First-principles data

Formula	Space group	Method	Result
Ba2Y3Sn4	P21/c, No. 14	DFT (r2SCAN)	average partial charge on barium by Bader partitioning 1.18 e; average partial charge on yttrium by Bader partitioning 1.55 e; average partial charge on tin by Bader partitioning -1.75 e
K2ZrO3	Pnma, No. 62	DFT (r2SCAN)	average partial charge on potassium by Bader partitioning 0.84 e; average partial charge on zirconium by Bader partitioning 2.48 e; average partial charge on oxygen by Bader partitioning -1.38 e
Pd15Cu4Ag	P4/mmm, No. 123	DFT (r2SCAN)	average partial charge on palladium by Bader partitioning -0.09 e; average partial charge on copper by Bader partitioning 0.31 e; average partial charge on silver by Bader partitioning 0.16 e
Rb2CdGaSb2	Ibam	r2SCAN+rVV10	average partial charge on rubidium by Bader partitioning 0.73 e; average partial charge on cadmium by Bader partitioning 0.20 e; average partial charge on gallium by Bader partitioning 0.18 e; average partial charge on antimony by Bader partitioning -0.92 e
Ga2Cr4O9	P-3c1, No. 165	r2SCAN+U	average partial charge on gallium by Bader partitioning 2.00 e; average partial charge on chromium by Bader partitioning 1.87 e; average partial charge on oxygen by Bader partitioning -1.28 e
C13H15NO5	P-1, No. 2	r2SCAN+rVV10	average partial charge on carbon by Bader partitioning 0.38 e; average partial charge on hydrogen by Bader partitioning 0.05 e; average partial charge on oxygen by Bader partitioning -1.01 e; average partial charge on nitrogen by Bader partitioning -0.68 e
Nb2MnIr5	Amm2, No. 38	DFT (r2SCAN)	average partial charge on niobium by Bader partitioning 1.55 e; average partial charge on manganese by Bader partitioning 0.72 e; average partial charge on iridium by Bader partitioning -0.77 e
Mg2Ag3Al	Cmcm, No. 63	DFT (r2SCAN)	average partial charge on magnesium by Bader partitioning 1.52 e; average partial charge on silver by Bader partitioning -0.96 e; average partial charge on aluminum by Bader partitioning -0.14 e
C16H28N2O16S2	P-1, No. 2	r2SCAN+rVV10	average partial charge on carbon by Bader partitioning 0.30 e; average partial charge on hydrogen by Bader partitioning 0.42 e; average partial charge on oxygen by Bader partitioning -1.30 e; average partial charge on nitrogen by Bader partitioning -1.16 e; average partial charge on sulfur by Bader partitioning 3.37 e
NaBa3AuO6	R-3c, No. 167	DFT (r2SCAN)	average partial charge on sodium by Bader partitioning 0.86 e; average partial charge on barium by Bader partitioning 1.56 e; average partial charge on gold by Bader partitioning 1.55 e; average partial charge on oxygen by Bader partitioning -1.18 e
HfTiInN	P-3m1, No. 164	DFT (r2SCAN)	average partial charge on hafnium by Bader partitioning 1.41 e; average partial charge on titanium by Bader partitioning 1.43 e; average partial charge on indium by Bader partitioning -0.86 e; average partial charge on nitrogen by Bader partitioning -1.98 e
IrCu5Zn6	Cmmm	DFT (r2SCAN)	average partial charge on iridium by Bader partitioning -0.97 e; average partial charge on copper by Bader partitioning -0.10 e; average partial charge on zinc by Bader partitioning 0.24 e